Simulation summary

GFN1-xTB (tight binding) run on B4N2PAs (space group R3m) finished: cell volume V (hexagonal axes, Z = 3) = 222.6 Å³
PET-OMat-S (machine-learned potential) run on Zn3MgTe4 (space group P-43m) finished: cell volume V = 246.4 Å³, number of formula units Z = 1
DFT-r2SCAN run on ordered Cs0.5Rb0.5I (space group P4/mmm) finished: cell volume V = 185.0 Å³, number of atoms in the cell = 4
DFT-r2SCAN run on TlScS2 (space group P63/mmc) finished: cell volume V = 185.6 Å³, number of formula units Z = 2, volume per atom = 23.20 Å³
DFT-r2SCAN run on ZnCdTe2 (space group Pmn2_1) finished: cell volume V = 254.1 Å³, number of formula units Z = 2
r2SCAN+rVV10 run on Cs8Co2Se6I3 (space group Cm) finished: cell volume V (38 atoms) = 1536 Å³
DFT-PBEsol run on SnMgAg (space group I4mm) finished: cell volume V (6 atoms) = 124.5 Å³, volume per atom = 20.75 Å³
Stillinger-Weber (force field) run on ZnCd7S8 (space group P3m1) finished: cell volume V = 385.8 Å³, number of formula units Z = 1
MACE-MPA-0 (machine-learned potential) run on Mo6NbTaTi (space group P312) finished: cell volume V = 146.3 Å³, number of formula units Z = 1, volume per atom = 16.26 Å³
rVV10 run on TiLuNO2 (space group I2_12_12_1) finished: cell volume V = 233.2 Å³, number of atoms in the cell = 20
DFT-PBEsol run on NbCrGe (space group P-62m) finished: cell volume V (9 atoms) = 129.0 Å³
DFT-PBEsol run on RuCoNiAl (space group I-4m2) finished: cell volume V (8 atoms) = 95.50 Å³